| Compound | Symmetry | System | Theory | Result |
|---|---|---|---|---|
| wurtzite-derived Mg2SbN3 | - | C atom occupying a N lattice site (CN), on the 4a site, fractional coordinates 0, 0.35, 0.88 | HSE | (-1/0) charge transition level above the VBM 1.34 eV; (-1/0) charge transition level below the CBM 1.36 eV |
| MnCoAs2 | P-3m1 | - | r²SCAN | Re(ε) at 633 nm -0.99; imaginary part of the dielectric function at 633 nm 21 |
| Al4SnSe7 | Pc | In atom occupying a Sn lattice site (InSn) | r2SCAN+rVV10 with HSE06 band edges | zero-phonon line for electron capture in charge state 0 2.06 eV; reorganisation energy λ for electron capture by a centre of charge 0 0.83 eV; average phonon energy for electron capture in charge state 0 18 meV; lower bound on the electron–phonon coupling strength (Huang–Rhys S) for electron capture at defect charge 0 47.1; classical barrier for nonradiative electron capture in the 0 charge state 0.46 eV; emission peak energy for radiative electron capture in charge state 0 1.23 eV |
| WMoS2Se2 | P2/m | sheet, 2 layers | rVV10 | valence band maximum below the vacuum level 4.74 eV |